Within DFT (PBEsol), Zn3HgSe2STe in Pm is found to have a polycrystalline shear wave velocity of 1.933 km s⁻¹ and a Debye characteristic temperature from elastic data of 222.5 K.
Hf3ZrNi6 in Cm was studied in PET-OMat-S (machine-learned potential), where its polycrystalline shear wave velocity equals 2.008 km s⁻¹ and its Debye characteristic temperature from elastic data equals 272.7 K.